DFT results

Compound, Symmetry, Method, Net magnetic moment [μB/formula unit]
Cu4 Y1 Zn1, "P-6m2, #187", r²SCAN, 0.00